Computed values

Calculations on IrGaSn [I4/mmm] with DFT-r2SCAN yield a heat of formation of -0.3 eV atom⁻¹.
Calculations on orthorhombic PdZrB [Pmmm, #47] with DFT-r2SCAN yield a heat of formation of -0.9 eV atom⁻¹.